DFT results

| Compound | Case | Functional | Migration energy for three-dimensional diffusion [eV] |
|---|---|---|---|
| double perovskite calcium magnesium tungstate | O vacancy diffusion, ion charge: -2, path: the easiest that leads in all three directions | r²SCAN on a learned potential's paths | 1.48 |